DFT results

## Te2Y [No. 129], (111) surface, Y termination above Te
r2SCAN+rVV10 results
displacement of surface yttrium atoms away from the middle of the slab: -0.46 Å